Computed values

When Ba5Bi2O2 (space group P4/mmm) is calculated with r2SCAN+rVV10 with the gap of HSE06, with independent particles, the optical constant k of the film at 633 nm is 0.56 and the n (film, λ = 633 nm) is 3.09.